## NiB (Pnma)
RPA@r2SCAN results
total energy with respect to the Cmcm structure: 7.43 meV/atom

## Nb1 Si1 (Pm-3m)
r2SCAN+rVV10 results
remark: doubtful: it includes the strain energy of another functional's geometry
total energy with respect to the Cmcm structure: 459.5 meV/atom

## Co1 Ir2 Nb1 (Ama2)
RPA@r2SCAN results
total energy with respect to the Cmcm structure: 13.90 meV/atom